Ag3Ga2P3 (space group Cmc21, no. 36)
functional: r²SCAN+rVV10
enthalpy of formation: -0.04 eV/atom

Sc3TiNi4 (space group Fmmm, no. 69)
functional: PET-OMat-S (machine-learned potential)
volume per atom: 15.3 Å3/atom

ScAl3Ge3 (space group R-3, no. 148)
functional: r2SCAN
L*: 75
CIELAB a*: 0.00
b* (CIELAB color): -2
CIELAB chroma C*: 2

In2Ga2N3As (space group P3m1, no. 156)
functional: optB88-vdW
average DOS within approximately ±0.4 eV of the Fermi level: 0.074 states/eV per atom

NiPtBi2 (space group P-3m1, no. 164)
functional: r²SCAN+rVV10
calculated band gap: 0.00 eV

BaCaZr2O6 (space group P4/mmm, no. 123)
functional: r2SCAN
magnitude of the Ca quadrupole coupling constant: 0.114 MHz
frequency of the uppermost Ca NQR line: 0.025 MHz
principal EFG component Vzz at the Zr site: -0.24 ×10²¹ V/m²
Zr-site field-gradient asymmetry parameter: 0.00
magnitude of the Zr quadrupole coupling constant: 1.02 MHz
frequency of the uppermost Zr NQR line: 0.305 MHz

Sc4MgRh2Zn (space group R-3m, no. 166)
functional: r2SCAN
intraband plasma frequency: 3.83 eV
root mean square (RMS) electron velocity on the Fermi surface: 4.07 ×10⁵ m/s
figure of merit ρ0λ: 14.2 ×10⁻¹⁶ Ω m²
lowest Drude plasma frequency: 3.61 eV
largest principal value of ωp: 3.94 eV
ρλ product along the best axis: 13.4 ×10⁻¹⁶ Ω m²

Rb3CeBi2Te6 (space group C2/m, no. 12)
functional: r²SCAN+rVV10
principal EFG component Vzz at the Bi site: -3.61 ×10²¹ V/m²
Bi-site field-gradient asymmetry parameter: 0.01
magnitude of the Bi quadrupole coupling constant: 36.8 MHz
frequency of the uppermost Bi NQR line: 6.13 MHz

CuCd2V2O8 (space group P-1, no. 2)
functional: r2SCAN
net magnetic moment μ: 0.00 μB per atom

Bi2(SO4)3 (space group R-3, no. 148), (0001) surface plane, Bi-terminated, with 3 O beneath, from the bulk band edges
functional: HSE06
VBM depth below vacuum: 8.34 eV

Cu2HfSe3 (space group C2/m), Hf on Cu's site, site 4i at 0.04 0 0.16, in the growth that favours it most
functional: r²SCAN with HSE06 band edges
remark: further charges may be stable
midgap formation energy: 3.25 eV

LaCO (space group C2/m, no. 12), O vacancy migration, ion charge: -2, path: the easiest that leads in all three directions
functional: r²SCAN on a learned potential's paths
migration barrier Em for 3D percolation: 4.84 eV

SnSbSe3 (space group P21/m, no. 11)
functional: r²SCAN+rVV10
average on-site IFC (Sn): 83 N/m
average on-site IFC (Sb): 81 N/m
average on-site IFC (Se): 66 N/m

C5H5AuClOP (space group Fdd2, no. 43)
functional: r²SCAN+rVV10
principal EFG component Vzz at the P site: -4.41 ×10²¹ V/m²
P-site field-gradient asymmetry parameter: 0.21
principal EFG component Vzz at the O site: 14.8 ×10²¹ V/m²
O-site field-gradient asymmetry parameter: 0.67
magnitude of the O quadrupole coupling constant: 9.18 MHz
frequency of the uppermost O NQR line: 2.56 MHz

Rb2Cu2MnCl6 (space group C2/m)
functional: r²SCAN+U+rVV10
energy above hull (E_hull): 42 meV per atom
mass density: 3.41 g/cm³

LaCrTeO6 (space group P-31c, no. 163)
functional: r²SCAN+U shifted to the HSE06 gap
absorption threshold for vertical transitions at α = 1 μm⁻¹: 4.74 eV
calculated energy difference ΔE (absorption onset minus band gap): 0.24 eV
absorption threshold for vertical transitions at α = 10 μm⁻¹: 5.08 eV
direct-transition absorption coefficient α(589 nm): 0.00 per μm
ideal PCE at 0.5 μm absorber thickness (direct transitions only): 0.0 %

NiSb2O4 (space group P42/mbc), at 600 K
functional: r²SCAN+U
median mean free path of heat carriers: 5.3 nm
median velocity of the phonons responsible for heat conduction: 1.9 km/s
median lifetime of heat-carrying phonons: 3.1 ps

SiSeS (space group Cmmm, no. 65), H(i), in the growth that favours it most
functional: r²SCAN+rVV10 with HSE06 band edges
midgap formation energy: 1.66 eV

TiIrZnAl (space group F-43m, no. 216), hole-type charge carriers
functional: HSE06 + spin-orbit coupling
Seebeck coefficient α for a doping density of 1e+18/cm³ at 300 K: 577 uV/K
Seebeck coefficient α for a doping density of 1e+19/cm³ at 300 K: 380 uV/K
Seebeck coefficient α for a doping density of 1e+20/cm³ at 300 K: 198 uV/K
Seebeck coefficient α for a doping density of 1e+21/cm³ at 300 K: 88 uV/K

zinc-blende ZnSe (space group F-43m), Mo on Zn's site
functional: DD-RSH-CAM
emission linewidth at 300 K for electron capture by the +2 charge state: 0.37 eV

V3Zn3C (space group Fd-3m, no. 227)
functional: r2SCAN
bulk modulus K: 176 GPa

Sc2Se3 (space group R-3), holes
functional: HSE06 + spin-orbit coupling
Seebeck coefficient α for a doping density of 1e+18/cm³ at 900 K: 598 uV/K
Seebeck coefficient α for a doping density of 1e+19/cm³ at 900 K: 402 uV/K
Seebeck coefficient α for a doping density of 1e+20/cm³ at 900 K: 217 uV/K
Seebeck coefficient α for a doping density of 1e+21/cm³ at 900 K: 86 uV/K

RbK2TlBr4 (space group P2/m, no. 10)
functional: r²SCAN+rVV10
energy above hull (E_hull): 11 meV per atom
E_coh: 3.08 eV/atom
mass density: 3.92 g/cm³
DFT+SOC formation energy: -1.690 eV/atom

TbAgTe2 (space group P-421m, no. 113)
functional: r²SCAN and r²SCAN+rVV10
static relative permittivity: 17.8

Sr2Pt2Au (space group C2/c, no. 15)
functional: r2SCAN
absorptive part of the interband relative permittivity at 3 eV: 9.8
absorptive part of the interband relative permittivity at 5 eV: 7.3

KYHfTiO6 (space group F-43m, no. 216)
functional: MACE-MPA-0 (machine-learned potential)
volume per atom: 12.7 Å3/atom

Zr4Mn2Ge5 (space group Ibam, no. 72)
functional: r2SCAN
volume per atom: 17.6 Å3/atom

CeMgPd5P2 (space group P4/mmm, no. 123)
functional: r2SCAN
maximum ρλ over the transport axes: 38.2 ×10⁻¹⁶ Ω m²
degree of transport spin polarisation: -5 %

alpha-Ta5Si3
functional: PBEsol + spin-orbit coupling
electron–phonon mass-enhancement parameter λ: 0.34
percentage of the electron-phonon coupling constant λ from the three lowest branches: 14 %
superconducting transition temperature: 0.00 K
anisotropic superconducting transition temperature: 0.00 K
phonon-enhanced Sommerfeld coefficient: 9.6 mJ/(K² mol of formula units)
sum of the spin-up and spin-down DOS at the Fermi energy: 0.38 per eV per atom

C-type RhP3O9
functional: r²SCAN shifted to the HSE06 gap
refractive index in the long-wavelength limit: 1.75
electronic dielectric constant: 3.07
index of refraction n for 589 nm light: 1.78
zero-frequency electronic birefringence Δn(0): 0.051
Δn(589 nm): 0.061
Abbe number Vd: 37

AlVW2O8 (space group P2/c, no. 13)
functional: HSE06
calculated band gap: 1.47 eV

Sr3Cu3Zn (space group Cmcm, no. 63)
functional: r2SCAN
density of states at the Fermi energy: 0.43 per eV per atom